DFT results

[DFT (r2SCAN)] rhombohedral Co2FeIr2 [R3m]: magnetic moment per formula unit = 7.96 μB